When Sr7Ga16CrTe16Se16 [P2, #3] is calculated with r²SCAN, the computed bandgap is 1.32 eV.
We ran HISS on LiSe8 [P-1, #2] and found that its computed bandgap is 0.00 eV.